Crystal, Space group, Method, Enthalpy of formation [eV/atom]
Hg2Nb2O6Se, C2, DFT (r2SCAN), -1.94